With r2SCAN, we obtain for Ni9S8 (C222) a magnetic moment of 0.00 μB/formula unit.
With r²SCAN+rVV10, we obtain for Ce3Ru2B2N3 (No. 139) a total magnetic moment per formula unit of 2.7 μB.